First-principles data

orthorhombic WNb₂Pt in Amm2, No. 38, at the lattice parameters of WMo₂Pt
functional: LDA
remark: doubtful: a control may not isolate what it is meant to, or may not be quite as described
density of states within about 0.2 eV of the Fermi level: 0.893 states/eV per atom

YZn3Al in I4mm
functional: r2SCAN
unscreened plasma energy of free electrons: 6.15 eV
least unscreened plasma energy over polarisations: 5.87 eV
lowest plasmon: 13.21 eV
sunlight absorbed by an opaque piece: 39 %
daylight through a 10 nm film: 27 %
width of hyperbolic range: 0.00 eV

ScZnAl2 in P4/mmm
functional: anisotropic Eliashberg theory in r2SCAN
superconducting temperature by anisotropic Eliashberg theory in r2SCAN, with any correction for spin-orbit coupling: 0.0 K

trigonal Mg₂Ga₂Te₅ in P3̄m1, No. 164
functional: HSE06
computed band gap: 0.7 eV

monoclinic FeAu₃O₆ in C2/m, No. 12
functional: r2SCAN+U
mean phonon frequency (Fe): 239 cm-1
mean phonon frequency (Au): 158 cm-1
mean phonon frequency (O): 477 cm-1

tetragonal In₄GaAl₃Sb₈ in P4̄m2, No. 115
functional: r2SCAN
lowest optical phonon at the zone centre (negative if imaginary): 29.51 cm⁻¹
mean lattice thermal conductivity at 300 K: 13.92 W/(m K)
lattice thermal conductivity across the c axis at 300 K: 15.75 W/(m K)
lattice thermal conductivity along the c axis at 300 K: 10.26 W/(m K)
mean lattice thermal conductivity at 300 K with a single isotope of each element: 14.04 W/(m K)

CeVO4F in C2/m
functional: r2SCAN
energy above hull: 0.0 meV/atom
cohesive energy: 6.16 eV/atom
density: 4.19 g/cm³

trigonal Ca₄Ta₂O₉ in P3̄c1, No. 165
functional: r2SCAN
density: 5.48 g/cm³
energy above competing phases: 16 meV/atom
cohesive energy: 6.65 eV/atom